PET-OMat-S (machine-learned potential) gives Zn2RuGa3 (space group R-3m) a cell volume (hexagonal axes, Z = 3) of 291.0 Å³.